monoclinic Bi₂AsS₂ (space group C2/m), T/K = 600
functional: r²SCAN+rVV10
frequency at 50% cumulative lattice thermal conductivity for 100 nm grains: 37 cm⁻¹
frequency at 90% cumulative lattice thermal conductivity for 100 nm grains: 82 cm⁻¹

rhombohedral ZrNb₃O₆ (zirconium niobium oxide) (space group R-3), T/K = 600
functional: r²SCAN
frequency at 50% cumulative lattice thermal conductivity for 100 nm grains: 72 cm⁻¹
frequency at 90% cumulative lattice thermal conductivity for 100 nm grains: 189 cm⁻¹

monoclinic LiBa₂GaS₄ (lithium barium gallium sulfide) (space group P2₁/m), T/K = 300
functional: r²SCAN+rVV10
frequency at 50% cumulative lattice thermal conductivity for 100 nm grains: 56 cm⁻¹
frequency at 90% cumulative lattice thermal conductivity for 100 nm grains: 296 cm⁻¹

tetragonal GdVO₄ (gadolinium vanadium oxide) (space group P4/nbm), T/K = 600
functional: r²SCAN
frequency at 50% cumulative lattice thermal conductivity for 100 nm grains: 91 cm⁻¹
frequency at 90% cumulative lattice thermal conductivity for 100 nm grains: 433 cm⁻¹

Ba3MgRu2O9 (space group P63/mmc), at 600 K
functional: r²SCAN
frequency at 50% cumulative lattice thermal conductivity for 100 nm grains: 65 cm⁻¹
frequency at 90% cumulative lattice thermal conductivity for 100 nm grains: 268 cm⁻¹

rhombohedral Cu₃PtO₆ (copper platinum oxide) (space group R3), T/K = 600
functional: r²SCAN
frequency at 50% cumulative lattice thermal conductivity for 100 nm grains: 83 cm⁻¹
frequency at 90% cumulative lattice thermal conductivity for 100 nm grains: 208 cm⁻¹

triclinic SrCu(SO₄)₂ (space group P-1), T/K = 300
functional: r²SCAN
frequency at 50% cumulative lattice thermal conductivity for 100 nm grains: 72 cm⁻¹
frequency at 90% cumulative lattice thermal conductivity for 100 nm grains: 215 cm⁻¹

orthorhombic Ba₃SnO (barium tin oxide) (space group Imma), T/K = 300
functional: r²SCAN+rVV10
frequency at 50% cumulative lattice thermal conductivity for 100 nm grains: 58 cm⁻¹
frequency at 90% cumulative lattice thermal conductivity for 100 nm grains: 237 cm⁻¹

monoclinic MgCoP₄O₁₂ (space group C2/c), T/K = 300
functional: r²SCAN+U
frequency at 50% cumulative lattice thermal conductivity for 100 nm grains: 73 cm⁻¹

MgCr2V2S8 (space group Imm2), at 300 K
functional: r²SCAN
frequency at 50% cumulative lattice thermal conductivity for 100 nm grains: 58 cm⁻¹
frequency at 90% cumulative lattice thermal conductivity for 100 nm grains: 158 cm⁻¹

tetragonal FeGa₂Se₄ (iron gallium selenide) (space group P-42m), T/K = 600
functional: r²SCAN
frequency at 50% cumulative lattice thermal conductivity for 100 nm grains: 52 cm⁻¹
frequency at 90% cumulative lattice thermal conductivity for 100 nm grains: 103 cm⁻¹

rhombohedral Mg₂CoF₆ (magnesium cobalt fluoride) (space group R3), T/K = 600
functional: r²SCAN+U
frequency at 50% cumulative lattice thermal conductivity for 100 nm grains: 78 cm⁻¹
frequency at 90% cumulative lattice thermal conductivity for 100 nm grains: 221 cm⁻¹

monazite LaPO₄, T/K = 600
functional: r²SCAN
frequency at 50% cumulative lattice thermal conductivity for 100 nm grains: 68 cm⁻¹
frequency at 90% cumulative lattice thermal conductivity for 100 nm grains: 484 cm⁻¹

orthorhombic AlF₃ (aluminum fluoride) (space group Cmcm), T/K = 600
functional: r²SCAN
frequency at 50% cumulative lattice thermal conductivity for 100 nm grains: 192 cm⁻¹
frequency at 90% cumulative lattice thermal conductivity for 100 nm grains: 492 cm⁻¹

cubic Zn₃BeTe₄ (zinc beryllium telluride) (space group P-43m), T/K = 300
functional: r²SCAN+rVV10
frequency at 50% cumulative lattice thermal conductivity for 100 nm grains: 57 cm⁻¹
frequency at 90% cumulative lattice thermal conductivity for 100 nm grains: 98 cm⁻¹

CuAlCr4Se8 (space group F-43m), at 600 K
functional: r²SCAN
frequency at 50% cumulative lattice thermal conductivity for 100 nm grains: 56 cm⁻¹
frequency at 90% cumulative lattice thermal conductivity for 100 nm grains: 118 cm⁻¹